Compound	Symmetry	Method	Result
CoCuAl3	P-3m1	DFT (r2SCAN)	shear modulus of elasticity 93 GPa; elastic modulus (E) 227 GPa
ordered SrSe0.5S0.5	No. 166	DFT (r2SCAN)	shear modulus of elasticity 32 GPa; elastic modulus (E) 79 GPa
InAsSe	Pnma	r2SCAN+rVV10	shear modulus of elasticity 13.1 GPa; elastic modulus (E) 33.0 GPa; Poisson's coefficient ν 0.26; ρ_calc 5.56 g cm⁻³; bulk modulus under hydrostatic loading 20.2 GPa; universal anisotropy 7.3
HfRhIn	No. 189	DFT (r2SCAN)	shear modulus of elasticity 43.3 GPa; elastic modulus (E) 119 GPa; Poisson's coefficient ν 0.37; ρ_calc 11.9 g cm⁻³; bulk modulus under hydrostatic loading 150 GPa
Nb3C2N	No. 194	DFT (r2SCAN)	shear modulus of elasticity 179 GPa; elastic modulus (E) 450 GPa
Ti4Nb2C3P3	No. 15	DFT (r2SCAN)	shear modulus of elasticity 144 GPa; elastic modulus (E) 352 GPa; Poisson's coefficient ν 0.22; ρ_calc 5.42 g cm⁻³; bulk modulus under hydrostatic loading 208 GPa; universal anisotropy 0.32
ZnInGaTe2S2	C2	r2SCAN+rVV10	shear modulus of elasticity 21.7 GPa; elastic modulus (E) 55.1 GPa; Poisson's coefficient ν 0.27; ρ_calc 4.98 g cm⁻³; bulk modulus under hydrostatic loading 40.0 GPa; universal anisotropy 1.1
V2WIr3	No. 123	DFT (r2SCAN)	shear modulus of elasticity 154 GPa; elastic modulus (E) 398 GPa; Poisson's coefficient ν 0.29; ρ_calc 17 g cm⁻³; bulk modulus under hydrostatic loading 315 GPa; universal anisotropy 0.70
Ti5BSb3	No. 193	DFT (r2SCAN)	shear modulus of elasticity 84.4 GPa; elastic modulus (E) 207 GPa; Poisson's coefficient ν 0.23; ρ_calc 6.76 g cm⁻³; bulk modulus under hydrostatic loading 126 GPa; universal anisotropy 0.00
NiPdSi	No. 189	DFT (r2SCAN)	shear modulus of elasticity 71 GPa; elastic modulus (E) 191 GPa
Zn4Ga3Al4	No. 38	DFT (r2SCAN)	shear modulus of elasticity 17.4 GPa; elastic modulus (E) 48.5 GPa; Poisson's coefficient ν 0.39; ρ_calc 5.29 g cm⁻³; bulk modulus under hydrostatic loading 75.8 GPa; universal anisotropy 4.2
La6Y5Mg	No. 71	DFT (r2SCAN)	shear modulus of elasticity 18.1 GPa; elastic modulus (E) 45.4 GPa; Poisson's coefficient ν 0.26; ρ_calc 5.14 g cm⁻³; bulk modulus under hydrostatic loading 30.8 GPa; universal anisotropy 3.3